Computed values

Task: estimate the DFT (r2SCAN) result for As2Eu3O6 (space group R-3m).
Answer: magnetic moment 21.00 μB per formula unit

Q: What does r2SCAN+rVV10 give for GaO2Sn (space group P21/c)?
A: The net magnetisation is 0.00 μB per formula unit.

Task: estimate the DFT (r2SCAN) result for Cu3MoS4 (space group P-43m).
Answer: magnetic moment per formula unit 1.00 μB

Q: What does DFT (r2SCAN) give for tetragonal AuBr3Cs perovskite (space group I4/mmm)?
A: The magnetic moment is 0.00 μB/formula unit.

Q: What does DFT (r2SCAN) give for Ni9TiV2 (space group P4/mmm)?
A: The magnetic moment per formula unit is 0.00 μB.

Q: What does r2SCAN+rVV10 give for ilmenite-type O3SnZn (space group R-3)?
A: The magnetic moment is 0.00 μB per formula unit.

Task: estimate the r2SCAN+rVV10 result for KWO3 (space group P63/mmc).
Answer: net magnetic moment per f.u. 0.00 Bohr magnetons

Task: estimate the r2SCAN+rVV10 result for AlNbMoO7 (space group P21212).
Answer: magnetic moment per formula unit 0.00 μB

Task: estimate the hybrid DFT (HSE06) result for rock-salt MnO (remark: in its own antiferromagnetic order).
Answer: magnetic moment 0.00 μB/formula unit

Q: What does DFT (r2SCAN) give for defect chalcopyrite Ga2Te4Zn?
A: The total magnetic moment is 0.00 μB/formula unit.

Q: What does DFT-PBE give for Ir4Na3Si4 (space group I-43m)?
A: The net magnetisation is 0.00 μB per formula unit.

Task: estimate the DFT (r2SCAN) result for AgCo6Cu (space group C2/m) (remark: another spin order may be lower).
Answer: magnetic moment 11.28 μB/formula unit

Task: estimate the DFT-PBEsol result for HfNb3Ti2 (space group Cmmm).
Answer: net moment 0.00 μB/formula unit

Q: What does DFT (r2SCAN) give for Co2Pt2NiAl (space group C2/m) (remark: doubtful: the cells may be in different spin or electronic states, so their differences needn't come from the stated change; another spin order may be lower)?
A: The magnetic moment is 4.37 μB/formula unit.

Q: What does DFT (r2SCAN) give for AlCo2Mn5 (space group P4/mmm)?
A: The magnetic moment is 13.6 μB/formula unit.

Task: estimate the RPBE result for CoFe (space group P21/m).
Answer: total magnetic moment 4.52 μB/formula unit